Compound; Space group; Method; Average second-order on-site IFC of Ca atoms [N/m]; Average second-order on-site IFC of Y atoms [N/m]; Average second-order on-site IFC of Mn atoms [N/m]; Average second-order on-site IFC of O atoms [N/m]
CaY3Mn4O12; Pm; r2SCAN+U; 128; 202; 338; 155